Simulation summary

With r2SCAN, we obtain for migration of the nitrogen interstitial in θ-Al₂O₃ (q = -3) an energy barrier for migration along [0 1 0] of 1.54 eV, an Em in the (2 0 1) plane (upper bound) of 3.34 eV and an upper limit on E_mig for 3D diffusion of 3.49 eV.

With HSE06, we obtain for migration of the beryllium interstitial in zinc-blende BAs (q = +2) (remark: this method missed its lab check) a migration energy for three-dimensional diffusion of 1.28 eV.

Calculations on S migration by the interstitial mechanism in InGaAs2 (space group P-4m2) (ordered zinc-blende, charge 0) with r2SCAN yield a ΔEm for migration in the (0 0 1) plane of 0.88 eV and an upper limit on E_mig for 3D diffusion of 1.51 eV.

Calculations on the silicon–vacancy pair moving on the gallium sublattice in β-Ga₂O₃ (q = -2) with HSE06 (remark: r2SCAN's barrier changed by +0.40 eV from the smaller supercell to the larger, so it may not be converged in the cell's size; this method missed its lab check) yield a ΔEm for migration in the (1 0 0) plane of 3.28 eV.

Calculations on migration of the nitrogen interstitial in ZnTe (q = -1) with HSE06 (remark: The final single points moved r2SCAN's barrier by +0.13 eV, so it depends on the k-points, or on which electronic state a run finds; this method missed its lab check) yield a migration energy for three-dimensional diffusion of 0.91 eV.

With RPA+ on HSE06's orbitals, we obtain for N migration by the interstitial mechanism in InGaZnO4 (ordered crystalline, charge +3) (remark: this method missed its lab check) a migration energy barrier in the [0 1 0] direction of 0.97 eV.